formula  symmetry  theory  result
C10H11NO4S  P-1, No. 2  r²SCAN+rVV10  elastic stiffness constant C45 -1.5 GPa; elastic stiffness constant C46 2.0 GPa; elastic stiffness constant C56 -1.5 GPa
BaLaBi  I4/mmm  r²SCAN+rVV10  elastic stiffness constant C11 52.7 GPa; elastic stiffness constant C12 21.5 GPa; elastic stiffness constant C13 22.4 GPa; elastic stiffness constant C33 58.5 GPa; elastic stiffness constant C44 14.1 GPa; elastic stiffness constant C66 26.0 GPa
Cu2ZnGeTe2S2  Fmm2, No. 42  r²SCAN  elastic stiffness constant C44 37.5 GPa; elastic stiffness constant C55 38.3 GPa; elastic stiffness constant C66 17.8 GPa
Na3LaY2Te6  C2/m  r²SCAN+rVV10  elastic stiffness constant C46 6.2 GPa
YNi4Cu  P-6m2, No. 187  r²SCAN  elastic stiffness constant C11 243 GPa; elastic stiffness constant C12 110 GPa; elastic stiffness constant C13 102 GPa; elastic stiffness constant C33 300 GPa; elastic stiffness constant C44 72.1 GPa
CaNiZn  C2/m, No. 12  r²SCAN  elastic stiffness constant C11 71.3 GPa; elastic stiffness constant C12 47.0 GPa; elastic stiffness constant C13 38.3 GPa; elastic stiffness constant C22 117 GPa; elastic stiffness constant C23 33.0 GPa; elastic stiffness constant C33 80.8 GPa
As4Te3  R-3m  r²SCAN+rVV10  elastic stiffness constant C11 108 GPa; elastic stiffness constant C12 31.9 GPa; elastic stiffness constant C13 24.7 GPa; elastic stiffness constant C33 37.7 GPa
NiGaO3  P-1  r²SCAN+U  elastic stiffness constant C24 12.7 GPa; elastic stiffness constant C25 2.8 GPa; elastic stiffness constant C26 2.9 GPa; elastic stiffness constant C34 15.2 GPa; elastic stiffness constant C35 -15.9 GPa; elastic stiffness constant C36 6.1 GPa
copper manganese arsenide  Pnma, No. 62  r²SCAN  elastic stiffness constant C44 27.1 GPa; elastic stiffness constant C55 45.6 GPa; elastic stiffness constant C66 23.8 GPa
MnVSe4  C2/m, No. 12  r²SCAN+rVV10  elastic stiffness constant C11 46.1 GPa; elastic stiffness constant C12 31.5 GPa; elastic stiffness constant C13 29.6 GPa; elastic stiffness constant C22 113 GPa; elastic stiffness constant C23 23.2 GPa; elastic stiffness constant C33 95.6 GPa
C5H13ClN2O2  P21  r²SCAN+rVV10  elastic stiffness constant C46 0.1 GPa
SrHf2F10  C2/c, No. 15  r²SCAN  elastic stiffness constant C46 -5.8 GPa